LiTh2Te3 (R3m) by r2SCAN+rVV10 → volume 31.9 Å³/atom